With r2SCAN+rVV10, we obtain for K3La2USe6 (C2/m, #12) an abs(m_spin) on U (SOC) of 2.54 μ_B. Calculations on CsTl2ScCl6 (R-3, #148) with r2SCAN+rVV10 yield a mean atomic volume of 32.6 Å^3/atom. Calculations on Hf2SC MAX phase with DFT (PBEsol) yield a density of states N(E) averaged over approximately EF ± 0.2 eV of 0.159 states/eV per atom. Calculations on Ba5Sn2P6 (Pbam, #55) with r2SCAN+rVV10 yield an elastic tensor component C11 of 82.3 GPa, an elastic tensor component C12 of 28.4 GPa, an elastic tensor component C13 of 20.7 GPa, an elastic tensor component C22 of 75.2 GPa, an elastic tensor component C23 of 23.6 GPa and an elastic tensor component C33 of 82.6 GPa. Calculations on a neutral Mg vacancy (site 3 of 3) in SrMg5Y4 (P4/mmm) (40-atom cell, from the pure elements) with DFT (r2SCAN) yield an E_form of 1.79 eV. Calculations on the Nb 3d core level of Nb7Co6 μ phase (reference: niobium, in space group 229) with DFT (r2SCAN) yield a core-electron binding energy (CEBE) measured from the Fermi level of 202.78 eV, a BE shift of 0.48 eV, an initial-state component of the XPS chemical shift of 0.48 eV and a screening contribution to the core-level shift of 0.00 eV. Calculations on Ru2GaAl (P4/mmm, #123) with DFT (r2SCAN) yield a Ga NQCC (absolute value) of 4.12 MHz, a maximum gallium nuclear quadrupole resonance (NQR) frequency of 2.06 MHz, a principal EFG component Vzz at the Al site of -0.37 ×10²¹ V/m², a η of the EFG at Al of 0.00, an Al NQCC (absolute value) of 1.32 MHz and a maximum aluminum nuclear quadrupole resonance (NQR) frequency of 0.396 MHz. With PET-OMat-S (machine-learned potential), we obtain for ZrRe2Pd9 (P4/mmm, #123) a Hill-averaged shear modulus GH of 74.13 GPa, an aggregate Young's modulus Y (VRH) of 195.9 GPa, a single-crystal elastic constant C11 of 252.7 GPa, a single-crystal elastic constant C12 of 148.3 GPa, a single-crystal elastic constant C13 of 150.1 GPa and a single-crystal elastic constant C33 of 244.7 GPa. With HSE06 + SOC, we obtain for conduction electrons in Sc(NH3)Cl3 (P-1, #2) a Seebeck coefficient α for a doping density of 1e+18/cm³ at 600 K of -759 uV/K, a Seebeck coefficient α for a doping density of 1e+19/cm³ at 600 K of -561 uV/K, a Seebeck coefficient α for a doping density of 1e+20/cm³ at 600 K of -362 uV/K and a Seebeck coefficient α for a doping density of 1e+21/cm³ at 600 K of -164 uV/K. With r2SCAN+rVV10, we obtain for Tl3PmS3 (P21/m) a mean atomic volume of 29.6 Å^3/atom. Calculations on Mo2P4O15 (P21/c, #14) with hybrid DFT (HSE06) yield a calculated band gap of 3.38 eV. Calculations on Zr5FeRh2 (Pbam, #55) with DFT (r2SCAN) yield a calculated band gap of 0.00 eV.